Calculated properties

r²SCAN+rVV10 gives Ba4HfS6 (R-3c) (at 300 K) a lattice heat conductivity of 1.7 W/m·K, an isotope-pure lattice thermal conductivity (LTC) of 1.7 W/m·K, a κ_ph with boundary scattering for 100 nm grains of 1.2 W/m·K, a phonon thermal diffusivity D_ph of 1.3 mm²/s, a constant-volume heat capacity of 1.39 MJ/(m³ K) and a heat-capacity-weighted anharmonic linewidth (% of frequency) of 2.5.